First-principles data

## MgAlInPbO6 (#146)
MVS results
remark: doubtful
hole mass (harmonic mean over directions): 2.062 m_e

## CaAl2Te4 (#125)
r2SCAN+rVV10 results
rms displacement along one axis at 0 K (Ca): 0.065 Å
rms displacement along one axis at 0 K (Al): 0.054 Å
rms displacement along one axis at 0 K (Te): 0.042 Å

## Fm-3m MgO(100) on Ibam Ba2ZnAs2(010)
r2SCAN+rVV10 with HSE06 band edges results
valence offset (film less substrate): -3.31 eV
conduction offset (film less substrate): 2.27 eV

## C14H8AgN5 (C2/c)
r2SCAN+rVV10 results
energy above hull: 308 meV/atom
cohesive energy: 5.33 eV/atom
density: 1.98 g/cm³

## BaCdGe (#194), negative charge carriers (e⁻)
HSE06 + spin-orbit coupling results
Seebeck coefficient at 900 K (doping 1e+18 per cm³): 6 μV/K
Seebeck coefficient at 900 K (doping 1e+19 per cm³): 2 μV/K
Seebeck coefficient at 900 K (doping 1e+20 per cm³): -33 μV/K
Seebeck coefficient at 900 K (doping 1e+21 per cm³): -108 μV/K

## CsRbMg2P2 (#99)
PET-OMat-S (machine-learned potential) results
volume: 28.8 Å³ per atom

## MoP (#187), +3.6% [11-20]/[0001] shear strain
PBEsol results
density of states within about 0.2 eV of the Fermi level: 0.386 states/eV per atom
mean Fermi velocity: 6.259 10⁵ m/s
energy relative to the unstrained cell: 10.31 meV/atom
shear stress: 6.523 GPa

## Ta2Nb7 (#12), pressurized to 4 GPa
HSE12s results
volume: 17.5 Å³ per atom

## Nb6WZn (I4/mmm), neutral W-on-Zn antisite, 32-atom cell, from the pure elements
PET-OMat-S (machine-learned potential) results
formation energy: -0.52 eV

## KCeAuSe3 (#63)
HSE06 results
calculated least direct gap: 1.56 eV
calculated band gap with spin-orbit coupling: 1.23 eV
calculated least direct gap with spin-orbit coupling: 1.40 eV

## tetragonal Mo2B (I4/mcm), (310) surface
r²SCAN results
work function: 4.45 eV

## Ca3Pd7Cu2 (#166)
r²SCAN results
field gradient Vzz (Cu): -4.53 ×10²¹ V/m²
field gradient's asymmetry (Cu): 0.00
quadrupole coupling size (Cu): 24.1 MHz
highest NQR line (Cu): 12.1 MHz

## HfZrO4 (#7), H-Ta pair (H_i–Ta_Hf), alloy with ordered site occupancy
HSE06 results
remark: some electrons of Ta_Hf–H_i(-3) may be the host's own
net spin moment (charge -3): 1 μB

## Th5Bi3 (P63/mcm), (10-11) surface, ending in Bi over Th and, on the other side, ending in 2 Th over Bi
r2SCAN+rVV10 results
mean surface energy: 1.13 J/m²
mean tensile surface stress averaged over directions: 1.1 N/m

## BaV2O2F8 (#2)
r2SCAN+rVV10 results
shear modulus: 22.3 GPa
Young's modulus: 55.7 GPa
Poisson ratio: 0.25
density: 4.14 g/cm³
hydrostatic bulk modulus: 36.2 GPa
universal anisotropy index: 1.1

## zincblende ZnSe, (110) facet
r2SCAN+rVV10 results
surface energy: 0.56 J/m²
measured: surface energy = 0.6 J/m² ((110) face, fracture energy, fracture experiments)